compound & symmetry & functional & result \\
\hline
BaTiSi2O7 & C2 & r2SCAN & electron density-of-states effective mass 12 m₀; CB effective density of states at 300 K 1.1e+21 cm^-3; CB1–CB2 separation 0.32 eV; effective mass of a hole (m*_h) 2.3 m₀; density of states effective mass of holes 4.2 m₀; effective density of states in the valence band at 300 K 2.1e+20 cm^-3 \\
RaTe2 & C2/c & r²SCAN+rVV10 & electron density-of-states effective mass 0.72 m₀; CB effective density of states at 300 K 1.5e+19 cm^-3; CB1–CB2 separation 0.17 eV; effective mass of a hole (m*_h) 1.3 m₀; density of states effective mass of holes 3.5 m₀; effective density of states in the valence band at 300 K 1.7e+20 cm^-3 \\
C4H3ClO4 & P21/c & r²SCAN+rVV10 & electron density-of-states effective mass 9.0 m₀; CB effective density of states at 300 K 6.7e+20 cm^-3; CB1–CB2 separation 0.00 eV; effective mass of a hole (m*_h) 9.4 m₀; density of states effective mass of holes 10 m₀; effective density of states in the valence band at 300 K 7.9e+20 cm^-3 \\
GaAlCr2O6 & R3 & r²SCAN+U & electron density-of-states effective mass 3.7 m₀; CB effective density of states at 300 K 1.8e+20 cm^-3; energy offset of the next same-spin conduction band 0.33 eV; energy of the opposite-spin conduction band minimum above the CBM 0.77 eV; effective mass of a hole (m*_h) 3.8 m₀; density of states effective mass of holes 7.3 m₀ \\
Y6CoCl10 & P-1 & r²SCAN+rVV10 & electron density-of-states effective mass 11 m₀; CB effective density of states at 300 K 8.6e+20 cm^-3; energy offset of the next same-spin conduction band 0.49 eV; effective mass of a hole (m*_h) 1.9 m₀; density of states effective mass of holes 1.9 m₀; effective density of states in the valence band at 300 K 6.4e+19 cm^-3 \\
C14H26CdN2O14S2 & P-1 & r²SCAN+rVV10 & electron density-of-states effective mass 5.2 m₀; CB effective density of states at 300 K 3e+20 cm^-3; CB1–CB2 separation 1.14 eV; effective mass of a hole (m*_h) 3.0 m₀; density of states effective mass of holes 7.0 m₀; effective density of states in the valence band at 300 K 4.6e+20 cm^-3 \\
RbAgPdCl6 & P312 & r²SCAN+rVV10 & electron density-of-states effective mass 9.0 m₀; CB effective density of states at 300 K 6.7e+20 cm^-3; CB1–CB2 separation 0.06 eV; effective mass of a hole (m*_h) 21 m₀; density of states effective mass of holes 23 m₀; effective density of states in the valence band at 300 K 2.8e+21 cm^-3 \\
BaFe2O4 & Cmc21 & r²SCAN+U & electron density-of-states effective mass 23 m₀; CB effective density of states at 300 K 2.8e+21 cm^-3; energy offset of the next same-spin conduction band 0.00 eV; effective mass of a hole (m*_h) 12 m₀; density of states effective mass of holes 18 m₀; effective density of states in the valence band at 300 K 1.9e+21 cm^-3 \\
K2Dy2PaS6 & C2/m & r²SCAN+rVV10 & electron density-of-states effective mass 1.6 m₀; CB effective density of states at 300 K 5.3e+19 cm^-3; energy offset of the next same-spin conduction band 0.06 eV; energy of the opposite-spin conduction band minimum above the CBM 0.11 eV; effective mass of a hole (m*_h) 44 m₀; density of states effective mass of holes 11 m₀ \\
C15H16O2S2 & P-1 & r²SCAN+rVV10 & electron density-of-states effective mass 7.7 m₀; CB effective density of states at 300 K 5.4e+20 cm^-3; CB1–CB2 separation 0.00 eV; effective mass of a hole (m*_h) 5.1 m₀; density of states effective mass of holes 5.1 m₀; effective density of states in the valence band at 300 K 2.9e+20 cm^-3 \\
Tl2YGaBr6 & R3 & r²SCAN+rVV10 & electron density-of-states effective mass 1.9 m₀; CB effective density of states at 300 K 6.4e+19 cm^-3; CB1–CB2 separation 0.42 eV; effective mass of a hole (m*_h) 1.1 m₀; density of states effective mass of holes 1.3 m₀; effective density of states in the valence band at 300 K 3.8e+19 cm^-3 \\
RbCdGaF6 & Imma & r2SCAN & electron density-of-states effective mass 0.57 m₀; CB effective density of states at 300 K 1.1e+19 cm^-3; CB1–CB2 separation 2.95 eV; effective mass of a hole (m*_h) 3.9 m₀; density of states effective mass of holes 10 m₀; effective density of states in the valence band at 300 K 8.4e+20 cm^-3 \\
CsCoVF6 & P-1 & r²SCAN+U & electron density-of-states effective mass 28 m₀; CB effective density of states at 300 K 3.6e+21 cm^-3; energy offset of the next same-spin conduction band 1.19 eV; energy of the opposite-spin conduction band minimum above the CBM 0.00 eV; effective mass of a hole (m*_h) 27 m₀; density of states effective mass of holes 18 m₀ \\
Ba2Ag2Se3 & C2/m & r²SCAN+rVV10 & electron density-of-states effective mass 0.23 m₀; CB effective density of states at 300 K 2.7e+18 cm^-3; CB1–CB2 separation 0.71 eV; effective mass of a hole (m*_h) 0.75 m₀; density of states effective mass of holes 1.2 m₀; effective density of states in the valence band at 300 K 3.1e+19 cm^-3 \\
GdAuTe2 & P-421m & r²SCAN+rVV10 & electron density-of-states effective mass 0.29 m₀; CB effective density of states at 300 K 3.9e+18 cm^-3; energy offset of the next same-spin conduction band 0.79 eV; effective mass of a hole (m*_h) 0.43 m₀; density of states effective mass of holes 0.76 m₀; effective density of states in the valence band at 300 K 1.7e+19 cm^-3 \\
Rb3PmHo2Se6 & C2/m & r²SCAN+rVV10 & electron density-of-states effective mass 1.3 m₀; CB effective density of states at 300 K 3.8e+19 cm^-3; CB1–CB2 separation 0.34 eV; effective mass of a hole (m*_h) 0.73 m₀; density of states effective mass of holes 1.4 m₀; effective density of states in the valence band at 300 K 4.2e+19 cm^-3 \\